{"compound": "Ra2LaI4Br3", "space_group": "P21", "method": "r²SCAN+rVV10", "cell volume V [Å³]": 790.4, "number of formula units Z": 2}
{"compound": "In2AlSb3", "space_group": "I-4m2", "method": "r²SCAN", "unit-cell volume (12 atoms) [Å³]": 398.3}
{"compound": "In3LaY2Ga3", "space_group": "Amm2", "method": "PET-OMAD-S (machine-learned potential)", "conventional cell volume [Å³]": 414.2, "number of formula units Z": 2}
{"compound": "Li4MoB4", "space_group": "P-3m1", "method": "r²SCAN", "unit cell volume (9 atoms) [Å³]": 113.4, "volume per atom [Å³]": 12.60}
{"compound": "C9H3I2NO2S", "space_group": "C2/c", "method": "HSE06+D3(BJ)", "conventional cell volume [Å³]": 2130, "number of formula units Z": 8, "volume per atom [Å³]": 14.79}
{"compound": "Ba2B10O17", "space_group": "P-1", "method": "HSE06", "remark": "it relaxed far from the starting structure", "unit-cell volume [Å³]": 631.6, "number of formula units Z": 2}
{"compound": "In2CS", "space_group": "P3m1", "method": "PBEsol", "volume of the unit cell (Z = 1) [Å³]": 82.38}
{"compound": "Mo2In2C", "space_group": "P6_3/mmc", "method": "PBEsol", "volume of the unit cell [Å³]": 162.8, "number of formula units Z": 2, "volume per atom [Å³]": 16.28}